Calculated properties

With r²SCAN, we obtain for hexagonal Mg₃InSb₃ (space group P6₃mc, hexagonal) a conventional cell volume of 408.5 Å³ and a number of formula units Z of 2.

With MACE-MPA-0 (machine-learned potential), we obtain for rhombohedral Ru₄GeSi₃ (space group R3, rhombohedral) a unit cell volume (hexagonal axes) of 325.3 Å³ and a number of formula units Z of 3.

With r²SCAN, we obtain for cubic Zn₄Be₃Ge₃O₁₃ (space group P-43n, cubic) a unit cell volume (46 atoms) of 529.0 Å³.

Calculations on SnSiO4 (space group I-4) with r²SCAN yield a unit cell volume (12 atoms) of 213.9 Å³.

With r2SCAN+rVV10, we obtain for Pd2SnRuTe6 (space group P21/m) a cell volume V of 1474 Å³ and a number of formula units Z of 6.

Calculations on tetragonal Mg₂PbSiSb₄ (space group I-4, tetragonal) with HSE12 yield a unit-cell volume of 525.4 Å³ and a number of formula units Z of 2.

Calculations on hexagonal Ag₃As (space group P6₃cm, hexagonal) with GGA-PBEsol yield a unit-cell volume of 425.3 Å³ and a number of formula units Z of 6.

With r²SCAN, we obtain for hexagonal Nb₃VBe₄B₄ (space group P-6m2, hexagonal) a cell volume V of 116.6 Å³, a number of formula units Z of 1 and a volume per atom of 9.720 Å³.

Calculations on orthorhombic Pb₆S₂Te₃Se (space group Amm2, orthorhombic) with optB86b-vdW yield a volume of the unit cell of 742.8 Å³ and a number of formula units Z of 2.

Calculations on Dy4Rh3Pd2Bi4 (space group P-43m) with r²SCAN yield a unit cell volume of 298.3 Å³ and a number of formula units Z of 1.

With HSE, we obtain for tetragonal SrCaCu₂Si₂ (space group P4mm, tetragonal) a cell volume V of 124.7 Å³ and a number of formula units Z of 1.

Calculations on orthorhombic Cu₆AuZn₅ (space group Immm, orthorhombic) with r²SCAN yield a unit cell volume of 307.4 Å³ and a number of atoms in the cell of 24.

Calculations on monoclinic Ta₃Ag (space group C2/m, monoclinic) with GGA-PBEsol yield a volume of the conventional unit cell (Z = 4) of 278.9 Å³.

With r²SCAN, we obtain for Zr3Al2 (space group P42/mnm) a cell volume of 409.4 Å³ and a number of formula units Z of 4.

Calculations on IrNiSi (space group F-43m) with GGA-PBEsol yield a volume of the unit cell (Z = 4) of 160.1 Å³.

Calculations on InAlPSb (space group P3m1) with GGA-PBE yield a unit cell volume of 336.3 Å³ and a number of formula units Z of 3.

With PET-OMat-S (machine-learned potential), we obtain for tetragonal LuCu₂GaS₄ (space group I-4, tetragonal) a unit-cell volume (Z = 2) of 332.8 Å³ and a volume per atom of 20.80 Å³.

Calculations on orthorhombic Fe₃PtNi₈ (space group Pmmm, orthorhombic) with r²SCAN yield a conventional cell volume of 135.9 Å³, a number of atoms in the cell of 12 and a volume per atom of 11.33 Å³.

With GGA-PBE, we obtain for tetragonal LiFeO₂ (space group I4₁/amd, tetragonal) a unit cell volume (Z = 8) of 295.5 Å³.

With r²SCAN, we obtain for Ca3Ni7Ge2 (space group R-3m) a volume of the unit cell (hexagonal axes, 36 atoms) of 541.8 Å³.

Calculations on tetragonal Zr₅Zn (space group P4/mmm, tetragonal) with MACE-MPA-0 (machine-learned potential) yield a conventional cell volume of 130.8 Å³ and a number of formula units Z of 1.

Calculations on orthorhombic SrLaPd₆Au₄ (space group Immm, orthorhombic) with HSE yield a cell volume (Z = 2) of 472.8 Å³ and a volume per atom of 19.70 Å³.

With r²SCAN, we obtain for trigonal HfV₈MoW₂ (space group P3m1, trigonal) a cell volume (12 atoms) of 175.0 Å³.

With MACE-MPA-0 (machine-learned potential), we obtain for monoclinic K₂NiF₂Br₂ (space group C2/m, monoclinic) a volume of the conventional unit cell (14 atoms) of 347.7 Å³.

With r2SCAN+rVV10, we obtain for trigonal LiH₆AsO₆ (space group P3, trigonal) a cell volume (Z = 1) of 98.84 Å³ and a volume per atom of 7.060 Å³.

Calculations on tetragonal Al₂ScInN₄ (space group I-4m2, tetragonal) with r²SCAN yield a conventional cell volume (16 atoms) of 164.7 Å³ and a volume per atom of 10.30 Å³.

With GGA-PBEsol, we obtain for monoclinic YNb₅C₆ (space group C2/m, monoclinic) a volume of the unit cell of 277.7 Å³ and a number of atoms in the cell of 24.

Calculations on tetragonal GdCo₄B₄ (space group P4₂/nmc, tetragonal) with MACE-MPA-0 (machine-learned potential) yield a unit cell volume of 175.6 Å³ and a number of atoms in the cell of 18.

Calculations on tetragonal Ni₈Si (space group I4/mmm, tetragonal) with r²SCAN yield a conventional cell volume (18 atoms) of 188.2 Å³.

Calculations on cubic Mg₂Cu₃Ge (space group P4₁32, cubic) with r²SCAN yield a volume of the conventional unit cell of 349.2 Å³ and a number of atoms in the cell of 24.

With r²SCAN, we obtain for cubic Rb₂TbNpO₆ (space group Fm-3m, cubic) a unit cell volume of 640.4 Å³ and a number of atoms in the cell of 40.

Calculations on orthorhombic VP (space group Pnma, orthorhombic) with GGA-PBEsol yield a unit cell volume of 103.2 Å³ and a number of formula units Z of 4.